Calculated properties

| crystal | symmetry | functional | result |
|---|---|---|---|
| AgSiY | P-62m | MACE-MPA-0 (machine-learned potential) | unit cell volume (9 atoms) 182.2 Å³ |
| half-Heusler PtSnZr | - | DFT-PBEsol | unit cell volume 254.4 Å³; number of atoms in the cell 12; volume per atom 21.20 Å³ |